Formula  Symmetry  Theory  Remark  Result
La2NiO4  I4/mmm  SevenNet-l3i5 (machine-learned potential)  not the ground state  volume of the conventional unit cell (14 atoms) 192.2 Å³
Bi2O2Te  I4/mmm  PET-MAD-S 1.6 (machine-learned potential)  -  volume of the conventional unit cell 203.0 Å³; number of atoms in the cell 10
Cu2InAlSeS3  P1  r2SCAN+rVV10  -  cell volume V (8 atoms) 162.1 Å³
YTiGa  P4/nmm  r²SCAN  -  unit cell volume 131.0 Å³; number of atoms in the cell 6; volume per atom 21.83 Å³
Ag2Te  P212121  r2SCAN+rVV10  -  unit-cell volume (12 atoms) 273.5 Å³
ScMoSi  Pnma  r²SCAN  -  unit cell volume (Z = 4) 202.7 Å³
LaZn2  Fd-3m  LDA  -  cell volume V 463.0 Å³; number of formula units Z 8
MgPd4Pt35  I4/m  r²SCAN  -  unit cell volume (Z = 2) 1218 Å³
Rb6AuCuO2  P-6m2  MACE-MPA-0 (machine-learned potential)  -  unit cell volume (Z = 1) 362.3 Å³
BaSiP2  I-42d  r²SCAN  -  cell volume V (16 atoms) 395.4 Å³
MgCd2Zn2Te5  R3m  PET-MAD-S 1.6 (machine-learned potential)  -  unit cell volume (hexagonal axes, 30 atoms) 963.8 Å³
Sc2AgGa3  Pmm2  MACE-MPA-0 (machine-learned potential)  -  volume of the unit cell (Z = 1) 110.5 Å³; volume per atom 18.41 Å³
SnPb7  Pmm2  PBE  -  unit-cell volume (Z = 1) 344.7 Å³
La4Co2ZnCd2  Pm  PBEsol  -  cell volume 212.7 Å³; number of formula units Z 1
α-MoO3  -  rev-vdW-DF2  -  volume of the conventional unit cell (16 atoms) 204.3 Å³
Sc2MnCuGa4  Amm2  PBEsol  -  volume of the conventional unit cell 252.4 Å³; number of atoms in the cell 16; volume per atom 15.78 Å³
Tl3AsSe3  R3m  LDA  -  unit cell volume (hexagonal axes, Z = 3) 564.0 Å³
MgHf2O5  Cmcm  MACE-MPA-0+D3(BJ) (machine-learned potential)  -  volume of the unit cell (Z = 4) 426.4 Å³
FeNbO4  C2/m  r²SCAN  -  unit cell volume 305.5 Å³; number of atoms in the cell 24
PdPtCo2O4  C2/m  PBEsol  -  cell volume V (Z = 2) 161.2 Å³
KLiTa2O6  R32  MACE-MPA-0 (machine-learned potential)  -  unit cell volume (hexagonal axes, 30 atoms) 372.0 Å³
Lu2CN2O2  P63/mmc  PBEsol  -  unit cell volume 181.9 Å³; number of formula units Z 2; volume per atom 12.99 Å³
anti-K2NiF4-type Ca4As2O  -  r²SCAN  -  volume of the unit cell (14 atoms) 316.4 Å³; volume per atom 22.60 Å³
CaAl2HfO6  R32  SevenNet-l3i5 (machine-learned potential)  -  volume of the conventional unit cell (hexagonal axes) 298.5 Å³; number of formula units Z 3
spinel ZnCo2O4  -  r2SCAN+U  -  unit cell volume 525.3 Å³; number of formula units Z 8; volume per atom 9.380 Å³
SrMg6Si2  P4/mmm  r²SCAN  -  volume of the conventional unit cell (Z = 1) 203.5 Å³
Ti2Se9  P-1  r2SCAN+rVV10  -  conventional cell volume (Z = 2) 565.0 Å³; volume per atom 25.68 Å³
Pt2CoAl  I4/mmm  r²SCAN  -  unit cell volume 110.3 Å³; number of formula units Z 2; volume per atom 13.79 Å³
SrNiAgSi2  F222  AM05  -  unit cell volume (Z = 4) 354.5 Å³; volume per atom 17.73 Å³
Y2FeRu3As2P2  C2  PBEsol  -  cell volume V (Z = 2) 314.8 Å³
Tl2AsF5  I4mm  LDA  -  unit cell volume (16 atoms) 277.8 Å³
Ge5S2Se3  I4/mmm  r²SCAN  -  unit cell volume (20 atoms) 423.5 Å³; volume per atom 21.18 Å³